DFT results

| Crystal | Symmetry | Functional | Volume of the conventional unit cell [Å³] | Number of formula units Z |
|---|---|---|---|---|
| WMo2CrC4 | Cm | DFT-r2SCAN | 317.6 | 4 |